Simulation summary

| compound | space group | system | method | remark | result |
|---|---|---|---|---|---|
| BeCr2Se4 | Fd-3m | - | r2SCAN shifted to the HSE06 gap | - | refractive index at long wavelengths 3.03; electronic permittivity 9.18; refractive index at 589 nm 3.75; onset of direct absorption at 1 per μm 1.93 eV; calculated onset above band gap 0.44 eV; onset of direct absorption at 10 per μm 2.29 eV |
| La4PPtSe2 | P2/m | - | r2SCAN+rVV10 | - | permittivity at 633 nm (ε1) 3.4; permittivity at 633 nm (ε2) 3.3 |
| GaN3Ti4 | P6_3/mmc | - | r2SCAN | - | resistivity times mean free path 49.5 10⁻¹⁶ Ω m²; resistivity times mean free path, along the best axis 47.0 10⁻¹⁶ Ω m²; resistivity times mean free path, along the worst axis 50.8 10⁻¹⁶ Ω m²; spin polarisation of the current, negative for the minority spin 0.00 % |
| Al3HO5 | C2 | - | HSE06 | - | calculated least direct gap 7.78 eV |
| FInO3Sr2 | P4/nmm | - | HSE06 | - | calculated band gap 3.57 eV |
| SrCuFeO3 | P4/nmm | - | r2SCAN+U | - | largest atomic moment 3.71 μB; magnetisation 0.00 T; lead of parallel spins over the best other order -158.7 meV per magnetic atom |
| SeTe2 | P1 | - | LDA | doubtful: the cells may differ in a second way, such as a distortion that only some of them made, so their differences needn't come from the stated change; without LO-TO splitting | highest zone-center phonon 162 cm-1 |
| IrSi | P2_1/c | (0 1 0) slab, slab thickness = 6.8 Å | r2SCAN | - | mean distance to the nearest neighbour 2.368 Å; distance between the film's outermost nuclei 5.087 Å; shortest distance between two atoms 2.303 Å |
| ordered MoS0.5Te1.5 | P-3m1 | -1% (0001) biaxial strain | rVV10 | - | energy relative to the unstrained cell 2.464 meV/atom; mean in-plane stress, positive in tension -1.643 GPa |
| C7Si4Ti3 | R3m | +1.6% (0001) biaxial strain | r2SCAN | - | volume 11.8 Å³/atom |
| B6Cr2Mg | Immm | - | r2SCAN | - | root-mean-square Fermi velocity 2.94 10⁵ m/s; plasma frequency along a 3.06 eV; plasma frequency along b 3.40 eV; plasma frequency along c 2.53 eV |
| SrCu5P2 | Immm | - | r2SCAN | - | mean interband ε2 from 800 to 2500 nm 18 |
| ordered In0.6Ga0.4P0.6Sb0.4 | R3m | +3% [1-100] uniaxial strain | PBEsol | - | volume 27.0 Å³/atom |
| Cr2MnGeN | I4/mcm | - | r2SCAN | - | formation energy -0.32 eV/atom |
| F4GaV | C2/c | - | r2SCAN+U | - | bulk over shear modulus 1.41; longitudinal sound speed 4.25 km/s; transverse sound speed 2.56 km/s; mean sound speed 2.83 km/s; Debye temperature 352 K; minimum lattice thermal conductivity 0.91 W/(m K) |
| Co2AlSi2 | P-3m1 | at 600 K | r2SCAN | metallic, and in good metals electrons carry most of the heat; by r2SCAN, their part is 87 W/(m K) at 300 K; the lattice part leaves out scattering by electrons, so may be too high | lattice thermal conductivity 6.8 W/(m K); isotopically pure lattice thermal conductivity 6.8 W/(m K); lattice thermal conductivity in 100 nm grains 5.4 W/(m K); lattice thermal diffusivity 2.1 mm²/s; isochoric heat capacity 3.30 MJ/(m³ K); heat capacity weighted anharmonic linewidth percent of frequency 2.4 |